1. CsTlSiSeS2 (C2/m): r2SCAN+rVV10 average volume per atom 30.5 A^3/atom
2. SnSe2O6 (P21/c, no. 14), -1.2% biaxial strain in the (100) plane: r2SCANh calculated smallest direct gap 5.173 eV